{"compound": "As2O3", "space_group": "P21", "method": "r²SCAN+rVV10", "unit cell volume (Z = 2) [Å³]": 175.9, "volume per atom [Å³]": 17.59}
{"compound": "Lu₂Pt₂Al", "space_group": "Immm", "method": "HISS", "unit cell volume (10 atoms) [Å³]": 198.8, "volume per atom [Å³]": 19.88}
{"compound": "WNb₂C₃", "space_group": "Amm2", "method": "r2SCAN", "unit cell volume (Z = 2) [Å³]": 134.2, "volume per atom [Å³]": 11.18}
{"compound": "Mg₂MoRu", "space_group": "P4mm", "method": "r2SCAN", "unit cell volume [Å³]": 68.00, "number of atoms in the cell": 4}
{"compound": "TiPdCuGa", "space_group": "F4̄3m", "method": "MACE-MPA-0 (machine-learned potential)", "unit cell volume [Å³]": 233.6, "number of formula units Z": 4}
{"compound": "K₂H₂Te", "space_group": "C2/c", "method": "SCAN+rVV10", "unit cell volume [Å³]": 535.1, "number of atoms in the cell": 20}
{"compound": "La₄Ge₂Br₃Cl", "space_group": "Cm", "method": "rVV10", "unit cell volume [Å³]": 659.5, "number of formula units Z": 2}
{"compound": "β-SrSi₂", "space_group": "I4₁/amd", "method": "PBE", "unit cell volume (12 atoms) [Å³]": 275.9}
{"compound": "Ca6SnBiN2", "space_group": "Fm-3m", "method": "PET-OMat-S (machine-learned potential)", "unit cell volume (40 atoms) [Å³]": 945.8}
{"compound": "rock-salt EuSe", "method": "revPBE+D3", "unit cell volume (Z = 4) [Å³]": 215.4, "volume per atom [Å³]": 26.92}
{"compound": "MnFeGaGe₂", "space_group": "P3m1", "method": "r2SCAN", "unit cell volume [Å³]": 76.70, "number of formula units Z": 1}
{"compound": "Ni₂ZrSn", "space_group": "P6₃/mmc", "method": "r2SCAN", "unit cell volume (Z = 2) [Å³]": 126.7, "volume per atom [Å³]": 15.84}
{"compound": "CdAlSbTe", "space_group": "R3m", "method": "mBEEF", "unit cell volume (hexagonal axes, Z = 3) [Å³]": 383.6}
{"compound": "TiMn₂O₆", "space_group": "P3̄1m", "method": "HSE06", "remark": "not the ground state", "unit cell volume (Z = 1) [Å³]": 84.29}
{"compound": "Lu₂Be₂SiO₇", "space_group": "P4̄2₁m", "method": "r2SCAN", "unit cell volume [Å³]": 243.8, "number of atoms in the cell": 24}
{"compound": "Ca3Fe4Cu2As6", "space_group": "C2/m", "method": "r2SCAN", "unit cell volume [Å³]": 577.5, "number of formula units Z": 2}
{"compound": "Ta5Se2", "space_group": "I4/mmm", "method": "r²SCAN+D4", "unit cell volume (Z = 2) [Å³]": 266.0}
{"compound": "Zn₂HgTe₃", "space_group": "I2₁2₁2₁", "method": "MACE-MPA-0 (machine-learned potential)", "unit cell volume (Z = 4) [Å³]": 679.1}
{"compound": "AlGa₃O₆", "space_group": "R3", "method": "MACE-MPA-0+D3(BJ) (machine-learned potential)", "unit cell volume (hexagonal axes) [Å³]": 284.1, "number of formula units Z": 3}
{"compound": "CaGe₂VO₆", "space_group": "C2/c", "method": "r²SCAN+U", "unit cell volume [Å³]": 486.4, "number of formula units Z": 4, "volume per atom [Å³]": 12.16}
{"compound": "Nb6Mo5Rh", "space_group": "Immm", "method": "r2SCAN", "unit cell volume [Å³]": 397.0, "number of atoms in the cell": 24}
{"compound": "Ca2TiO4", "space_group": "I4/mmm", "method": "r2SCAN", "unit cell volume (14 atoms) [Å³]": 174.3}
{"compound": "Ta2NbCo3Ge2Si", "space_group": "Amm2", "method": "PBEsol", "unit cell volume [Å³]": 243.1, "number of atoms in the cell": 18, "volume per atom [Å³]": 13.50}
{"compound": "CrPd₁₅Sb₄", "space_group": "P4/mmm", "method": "r2SCAN", "unit cell volume [Å³]": 319.8, "number of formula units Z": 1}